DFT results

## kröhnkite-type Na2Fe(SO4)2·2H2O
r²SCAN+U results
incompressibility: 46 GPa